DFT results

When MoSeTe (P6_3mc) is calculated with LDA, the conventional cell volume (Z = 2) is 132.3 Å³.
We ran MACE-MPA-0 (machine-learned potential) on CdSO4 (Cmcm) and found that its unit cell volume is 334.5 Å³, its number of formula units Z is 4 and its volume per atom is 13.94 Å³.
We ran GFN1-xTB (tight binding) on Al3PAs2 (P63mc) and found that its volume of the conventional unit cell (12 atoms) is 258.0 Å³.
We ran r2SCAN on SnPb2F6 (P31m) and found that its unit-cell volume (Z = 1) is 147.9 Å³.
When RhNbSb (F-43m) is calculated with r2SCAN, the unit cell volume (12 atoms) is 237.2 Å³.
When Ba8Ir4AlGa3 (R3m) is calculated with PET-OMAD-S (machine-learned potential), the volume of the unit cell (hexagonal axes, 48 atoms) is 1771 Å³.
When CsLiSO4 (F-43m) is calculated with r2SCAN, the conventional cell volume is 475.6 Å³ and the number of atoms in the cell is 28.
When In4GeP2Te (I-42m) is calculated with r2SCAN, the unit cell volume (16 atoms) is 464.1 Å³.